## Sr$_7$ZrB$_6$O$_{18}$ (R$\bar{3}$)
DFT-r2SCAN results
shortest B–O bond length: 1.36 angstrom
shortest Zr–O bond length: 2.08 angstrom
shortest Sr–O bond length: 2.48 angstrom

## RhTaB$_2$ (Pnma)
DFT-r2SCAN results
NN B–B separation: 1.81 angstrom
shortest Rh–B bond length: 2.12 angstrom
shortest Ta–B bond length: 2.39 angstrom

## PdPbRbF$_6$ (Imma)
DFT-r2SCAN results
shortest Pd–F bond length: 1.96 angstrom
shortest Pb–F bond length: 2.40 angstrom
shortest Rb–F bond length: 2.82 angstrom

## InGa2Sn (Cmcm)
DFT-r2SCAN results
NN Ga–Ga separation: 2.66 angstrom
shortest Ga–Sn bond length: 2.92 angstrom
shortest In–Ga bond length: 3.10 angstrom

## SnInAgSe$_4$ (I$\bar{4}$)
r2SCAN+rVV10 results
shortest Sn–Se bond length: 2.55 angstrom
shortest In–Se bond length: 2.61 angstrom
shortest Ag–Se bond length: 2.65 angstrom

## Pt$_3$Rh (Pm$\bar{3}$m)
DFT-r2SCAN results
shortest Rh–Pt bond length: 2.77 angstrom

## YCl$_3$ (P$\bar{3}$1c)
r2SCAN+rVV10 results
shortest Y–Cl bond length: 2.64 angstrom

## Re$_2$TbSiC (Cmcm)
DFT-r2SCAN results
shortest Re–C bond length: 1.94 angstrom
shortest Re–Si bond length: 2.47 angstrom
shortest Tb–C bond length: 2.72 angstrom

## CuSO$_4$ (P$\bar{1}$)
DFT-r2SCAN results
shortest S–O bond length: 1.48 angstrom
shortest Cu–O bond length: 1.90 angstrom

## CoSn(BO3)2 (R-3)
r2SCAN+U results
shortest B–O bond length: 1.38 angstrom
shortest Sn–O bond length: 2.07 angstrom
shortest Co–O bond length: 2.13 angstrom

## Ga$_2$Rh (Pnma)
DFT-r2SCAN results
shortest Rh–Ga bond length: 2.53 angstrom

## HfTb$_2$S$_5$ (Pnma)
DFT-r2SCAN results
shortest Hf–S bond length: 2.51 angstrom
shortest Tb–S bond length: 2.82 angstrom

## Pd$_2$Fe$_2$La$_3$Ge$_4$ (Immm)
DFT-r2SCAN results
shortest Fe–Ge bond length: 2.47 angstrom
shortest Pd–Ge bond length: 2.50 angstrom
shortest La–Ge bond length: 3.25 angstrom

## Cs2Mg5Sn3 (I4/mmm)
DFT-r2SCAN results
shortest Mg–Sn bond length: 2.89 angstrom
NN Mg–Mg separation: 3.11 angstrom
shortest Cs–Sn bond length: 3.96 angstrom

## MnU2O2Se3 (I4/mmm)
DFT-r2SCAN results
shortest U–O bond length: 2.34 angstrom
shortest Mn–Se bond length: 2.53 angstrom

## Pt$_3$CuO$_8$ (R$\bar{3}$m)
r2SCAN+rVV10 results
shortest Pt–O bond length: 1.99 angstrom
shortest Cu–O bond length: 2.03 angstrom

## Zn$_8$AgLa$_3$ (R3m)
DFT-r2SCAN results
NN Zn–Zn separation: 2.71 angstrom
shortest La–Zn bond length: 3.15 angstrom
shortest Ag–Zn bond length: 3.20 angstrom

## SrAgGa (P-6m2)
DFT-r2SCAN results
shortest Ag–Ga bond length: 2.67 angstrom
shortest Sr–Ag bond length: 3.39 angstrom

## Rh$_2$MnZr$_3$ (P4/mmm)
DFT-r2SCAN results
shortest Zr–Rh bond length: 2.80 angstrom
shortest Zr–Mn bond length: 2.90 angstrom

## Os$_2$AgF$_{12}$ (P$\bar{1}$)
r2SCAN+rVV10 results
shortest Os–F bond length: 1.84 angstrom
shortest Ag–F bond length: 2.25 angstrom

## Pa$_4$CoO$_{10}$ (I4/m)
r2SCAN+U results
shortest Pa–O bond length: 2.29 angstrom
shortest Co–O bond length: 2.34 angstrom

## AuCu$_2$SbS$_4$ (I$\bar{4}$2m)
DFT-r2SCAN results
shortest Cu–S bond length: 2.30 angstrom
shortest Sb–S bond length: 2.43 angstrom
shortest Au–S bond length: 2.50 angstrom

## Cu$_3$RhNi (Cc)
DFT-r2SCAN results
NN Cu–Cu separation: 2.49 angstrom
shortest Ni–Rh bond length: 2.51 angstrom

## Nd3Sb5O12 (I-43m)
DFT-r2SCAN results
shortest Sb–O bond length: 1.96 angstrom
shortest Nd–O bond length: 2.33 angstrom

## Pu$_2$CeN$_4$ (Fd$\bar{3}$m)
DFT-r2SCAN results
shortest Ce–N bond length: 2.30 angstrom
shortest Pu–N bond length: 2.33 angstrom

## BiSn2S4 (R-3m)
r2SCAN+rVV10 results
shortest Sn–S bond length: 2.63 angstrom
shortest Bi–S bond length: 2.83 angstrom

## C5A3 (Al$_6$Ca$_5$O$_{14}$)
DFT-r2SCAN results
shortest Al–O bond length: 1.74 angstrom
shortest Ca–O bond length: 2.27 angstrom

## PbTi2O6 (C2/m)
DFT-r2SCAN results
shortest Ti–O bond length: 1.87 angstrom
shortest Pb–O bond length: 2.13 angstrom

## CrSiSe$_3$ (R$\bar{3}$)
r2SCAN+rVV10 results
NN Si–Si separation: 2.23 angstrom
shortest Si–Se bond length: 2.29 angstrom
shortest Cr–Se bond length: 2.58 angstrom

## FeZr$_3$Ge$_3$ (C2/m)
DFT-r2SCAN results
shortest Fe–Ge bond length: 2.34 angstrom
NN Ge–Ge separation: 2.60 angstrom
shortest Zr–Ge bond length: 2.74 angstrom

## TlBr (Cmcm)
r2SCAN+rVV10 results
shortest Tl–Br bond length: 3.11 angstrom

## NaCa2LaS4 (P2/m)
DFT-r2SCAN results
shortest Ca–S bond length: 2.83 angstrom
shortest La–S bond length: 2.86 angstrom
shortest Na–S bond length: 2.88 angstrom